Calculated properties

HSE06 predicts that the (010) surface of SrHOI [Pnma] (10.5 Å film) has a surface electron affinity χ of 1.54 eV.
r2SCAN+rVV10 with HSE06 band edges predicts that LaZn₅(0001) deposited on NaCl(100) (remark: this method failed a lab check: a barrier's change between two metals on one substrate) has a barrier height ΦBn of 1.87 eV and a barrier height ΦBp of 4.82 eV.
r2SCAN gives Pt₆CuSb [Fm3̄m] a formation energy from the elements of -0.16 eV per atom.
r2SCAN gives half-Heusler LiInSn [F-43m] a real dielectric function ε1(633 nm) of 12 and an imaginary part of the dielectric function at 633 nm of 21.